DFT results

We ran vdW-DF-C09 on hafnium zirconium titanium selenide (HfZrTiSe₆) in P312, #149 and found that its cell volume V is 210.7 Å³ and its number of formula units Z is 1.
When Re₂SSe₃ in P-3m1, #164 is calculated with rVV10, the unit-cell volume is 240.9 Å³ and the number of formula units Z is 2.
We ran r2SCAN+rVV10 on Sr₂AlSiP in P2₁/m, #11 and found that its unit cell volume (10 atoms) is 281.8 Å³.
When CaMgTe4 in P21/c is calculated with SevenNet-0 (machine-learned potential), the volume of the unit cell (Z = 2) is 394.1 Å³.